Calculated properties

DFT-r2SCAN predicts that finnemanite (Pb<sub>5</sub>As<sub>3</sub>O<sub>9</sub>Cl) has an energy above the hull (EAH) of 0.0 meV atom⁻¹, an atomization energy per atom of 4.12 eV/atom, a volumetric mass density of 7.24 g cm⁻³ and a formation energy with SOC of -1.280 eV/atom. In the lab, it shows a density of 7.265 g/cm³ (finnemanite, single crystal).

HSE06 + SOC gives GeP7 (space group P21/c) an electrical conductivity per relaxation time σ/τ of the undoped material at 600 K of 0.00014 ×10¹⁸ per Ω m s and an electrical conductivity per relaxation time σ/τ of the undoped material at 900 K of 0.0092 ×10¹⁸ per Ω m s.

r2SCAN+rVV10 gives the nickel germanide (001)/cobalt monosilicide (110) interface a W<sub>sep</sub> of 3.02 J/m², a minimum distance across the interface d<sub>min</sub> of 2.21 angstrom and an interfacial contact potential of -0.542 eV.

DFT-r2SCAN predicts that Hf<sub>2</sub>BeC<sub>2</sub> (space group No. 160) has a volumetric mass density of 11.72 g cm⁻³, an energy relative to competing phases of 83 meV atom⁻¹, an atomization energy per atom of 7.19 eV/atom and a DOS(E<sub>F</sub>) of 0.09 per eV per atom.